1. HfTi2AuN [P4/mmm]: DFT-r2SCAN nearest neighbours (Ti–N) 2.06 Å, nearest neighbours (Hf–N) 2.21 Å, nearest neighbours (Hf–Au) 2.91 Å
2. Mg$_2$MnTaN$_4$ [P2/m, #10]: DFT-r2SCAN nearest neighbours (Mn–N) 2.04 Å, nearest neighbours (Ta–N) 2.06 Å, nearest neighbours (Mg–N) 2.18 Å
3. LaRh3Ge2 [Imma]: DFT-r2SCAN nearest neighbours (Rh–Ge) 2.47 Å, nearest neighbours (La–Rh) 3.18 Å
4. ScTaGe [I4/mmm, #139]: DFT-r2SCAN nearest neighbours (Ta–Ta) 2.76 Å, nearest neighbours (Ta–Ge) 2.79 Å, nearest neighbours (Sc–Ge) 2.82 Å
5. La2Ag2In [P4/mbm]: DFT-r2SCAN nearest neighbours (Ag–Ag) 2.82 Å, nearest neighbours (La–Ag) 3.08 Å, nearest neighbours (Ag–In) 3.23 Å
6. RbLi2(OH)3 [P2_1/m]: DFT-r2SCAN nearest neighbours (O–H) 0.96 Å, nearest neighbours (Li–O) 1.91 Å, nearest neighbours (Rb–O) 2.88 Å
7. dhcp Gd [P63/mmc]: DFT-r2SCAN nearest neighbours (Gd–Gd) 3.64 Å
8. Mg$_3$NiAg$_2$In$_3$ [P$\bar{6}$2m, #189]: DFT-r2SCAN nearest neighbours (Ni–In) 2.65 Å, nearest neighbours (Ag–In) 2.88 Å, nearest neighbours (Mg–Ag) 2.93 Å
9. SrSnF$_6$ [R$\bar{3}$, #148]: DFT-r2SCAN nearest neighbours (Sn–F) 1.97 Å, nearest neighbours (Sr–F) 2.67 Å
10. AgPtO$_3$ [R$\bar{3}$, #148]: DFT-r2SCAN nearest neighbours (Pt–O) 1.99 Å, nearest neighbours (Ag–O) 2.24 Å
11. YIrH$_5$ [Immm, #71]: DFT-r2SCAN nearest neighbours (Ir–H) 1.66 Å, nearest neighbours (Y–H) 2.34 Å
12. FrHCl$_2$ [Immm, #71]: r²SCAN+rVV10 nearest neighbours (H–Cl) 1.55 Å, nearest neighbours (Fr–Cl) 3.57 Å